When NbRh5 (Cmmm) (+2.4% biaxial strain in the (001) plane) is calculated with PBEsol, the volume is 14.4 Å^3/atom.

We ran SOGGA on AlGa$_{4}$InSb$_{6}$ (P3m1, No. 156) (under uniaxial strain of -1.5% in the [11$\bar{2}$0] direction) and found that its volume is 29.2 Å^3/atom.

We ran PBEsol on AgCsRbSb (Ama2, No. 40) (+3% isotropic strain within the (001) plane) and found that its volume is 40.3 Å^3/atom.

We ran r²SCAN on La$_{6}$Mg$_{23}$Si (Fm$\bar{3}$m, No. 225) and found that its volume is 26.3 Å^3/atom.